At the r2SCAN level, hexagonal Ti4SnON2 [P-6m2] shows a conventional cell volume of 96.08 Å³ and a number of formula units Z of 1.

According to r2SCAN, NaCl-type SnP has a volume of the unit cell of 171.1 Å³ and a number of atoms in the cell of 8.